DFT results

[HSE06] RbTbSeS (R3m) (remark: 4f levels left out): theoretical E_gap = 2.82 eV
[r2SCAN] WNi4P16 (C2/c): Fermi-level DOS including spin-orbit effects = 0.39 per eV per atom, cohesion energy calculated with SO coupling = 4.12 eV/atom
[r2SCAN] Ba2Ir2ZnSn3 (Cm): elastic stiffness C11 = 72.3 GPa, elastic stiffness C12 = 34.1 GPa, elastic stiffness C13 = 41.1 GPa, elastic stiffness C22 = 129 GPa, elastic stiffness C23 = 65.4 GPa, elastic stiffness C33 = 96.5 GPa
[PBEsol+DMFT] Cu2MnSiS3Se (Cm), at 7.5 GPa: max. long-lived d moment (PM state) = 4.743 μ_B, largest instantaneous d-electron local moment = 4.771 μ_B
[BEEF-vdW] FrAg3S2 (C2/m): volume = 35.1 A^3/atom
[LDA] Fe4PtPd (F-43m), +2% uniaxial strain along [001]: magnetic moment per atom = 1.61 μ_B/atom
[PBEsol] LiAuH2 (R-3m): frequency of the lowest Γ-point optical mode (negative values denote imaginary frequencies) = 239.6 cm⁻¹
[r2SCAN] Nb3CoN (Cmcm): ΔHf = -0.63 eV/atom
[optB88-vdW] NbNiGe (Pnma): theoretical E_gap = 0.00 eV
[HSE06] NiTi2Te4 (C2/m): theoretical E_gap = 0.00 eV
[r2SCAN+rVV10] Ba2PtAgN (P4/mmm): volume = 25.3 A^3/atom
[LDA] Sr2PtZn (R3m): mean density of states in a window of roughly ±0.2 eV centred on EF = 0.590 states/eV per atom, Fermi velocity averaged over the Fermi surface = 4.666 10⁵ m/s
[r2SCAN with spin–orbit coupling] K2MgB4N4H20 (I4_1/a), conduction electrons: thermopower at 300 K for a doping level of 1e+18 cm⁻³ = -500 μV/K, thermopower at 300 K for a doping level of 1e+19 cm⁻³ = -304 μV/K, thermopower at 300 K for a doping level of 1e+20 cm⁻³ = -129 μV/K, thermopower at 300 K for a doping level of 1e+21 cm⁻³ = -27 μV/K
[r2SCAN] Cu2AgAu (Fm-3m): unscreened Drude plasma frequency ħω_p = 8.65 eV, localized surface plasmon resonance quality factor −ε1/ε2 at 633 nm = 2.3, solar absorptivity of the opaque material = 17 %, visible light transmission (VLT) through a 10 nm film = 45 %, avg. Im ε_inter for λ from 800 to 2500 nm = 11
[r2SCAN] CoNi14Pt (Amm2): average QTAIM charge of Co = 0.31 e, average QTAIM charge of Ni = 0.03 e, average QTAIM charge of Pt = -0.74 e
[r2SCAN+rVV10 shifted to the HSE06 gap] RbAuZrTe3 (P2_1/m): theoretical absorption onset energy minus bandgap = 0.39 eV, direct absorption edge (α = 10 μm⁻¹) = 1.64 eV, direct contribution to the absorption coefficient at 589 nm = 12 per μm, theoretical maximum power conversion efficiency of a 0.5 μm thick solar cell from direct absorption = 10.7 %